Sc2AlN3 (Pmmm) was studied in DFT-LDA, where its incompressibility equals 237 GPa. Within DFT (PBEsol), Ti3Cu2 (I4/mmm) is found to have an incompressibility of 137 GPa.